PBEsol gives α-ThSi2-type LaSi2 (I41/amd) a bulk modulus B of 86 GPa.
r2SCAN gives BiPtSe (P213) a bulk modulus B of 101 GPa.
PBE gives tetragonal ZrOS a bulk modulus B of 168 GPa.
PBE gives ruthenium aluminum silicide (Ru$_{2}$AlSi) (#225) a bulk modulus B of 234 GPa.
PBE gives scandium tin boride (Sc$_{3}$SnB$_{4}$) (#47) a bulk modulus B of 129 GPa.
PET-OMAD-S (machine-learned potential) gives Cu (#225) (at 4.5 GPa) a bulk modulus B of 174 GPa. Experiment gives Cu (fcc, Fm-3m) at ambient pressure a bulk modulus of 140 GPa.
PBEsol gives Ir3Pt (Pm-3m) a bulk modulus B of 362 GPa.
r2SCAN predicts that potassium nickel beryllium arsenide (KNi$_{5}$BeAs$_{2}$) (#123) has a bulk modulus B of 70 GPa.
r²SCAN+rVV10 gives TlCd₂AuTe₃ (Cmcm, #63) a bulk modulus B of 40 GPa.
r2SCAN predicts that cesium sodium hydride (CsNaH$_{2}$) (#64) has a bulk modulus B of 12 GPa.
r2SCAN gives YTiGe (P4/nmm) a bulk modulus B of 92 GPa.
PBE predicts that AlB2P2As (I-4m2) has a bulk modulus B of 115 GPa.